{"compound": "Pd₃PtAs₂", "space_group": "Cmc2₁", "method": "r2SCAN", "DOS(EF) (with SOC) [per eV per atom]": 0.31}
{"compound": "Rb₃SmSc₂Te₆", "space_group": "C2/m", "method": "r2SCAN+rVV10", "remark": "4f levels left out", "energy above the convex hull [meV per atom]": 9, "ρ [g/cm³]": 4.98}
{"compound": "SrPt2", "space_group": "Fd-3m", "method": "r2SCAN", "average volume per atom [Å³ per atom]": 19.9}
{"compound": "Zr3MnAl3Ge2", "space_group": "P-62m", "method": "r2SCAN", "formation energy from the elements [eV/atom]": -0.60}
{"compound": "BaCaIr₂N₂", "space_group": "P4̄m2", "method": "r2SCAN", "elastic constant C11 [GPa]": 389, "elastic constant C12 [GPa]": 49.0, "elastic constant C13 [GPa]": 52.9, "elastic constant C33 [GPa]": 133, "elastic constant C44 [GPa]": 32.8, "elastic constant C66 [GPa]": 27.8}
{"compound": "Sr₂Ag₅Zn₁₂", "space_group": "R3̄m", "method": "r2SCAN", "electronic DOS at the Fermi energy [per eV per atom]": 0.38}
{"compound": "SrLaNi₈B₂", "space_group": "P6/mmm", "method": "r2SCAN", "bulk modulus B0 [GPa]": 149}
{"compound": "ErIrGe", "space_group": "Pnma", "method": "r2SCAN", "5d orbital population per Er atom (occupied states)": 2.2, "occupied Er 5d band center relative to the Fermi level [eV]": -2.88, "5d orbital population per Ir atom (occupied states)": 8.0, "occupied Ir 5d band center relative to the Fermi level [eV]": -2.97, "4s orbital population per Ge atom (occupied states)": 1.3, "occupied Ge 4s band center relative to the Fermi level [eV]": -9.56}